{"formula": "Ca3TaN3", "sg": "No. 63", "case": "4f7/2 core orbital of tantalum", "xc": "hybrid DFT (HSE06)", "binding energy from the valence band top [eV]": 22.30}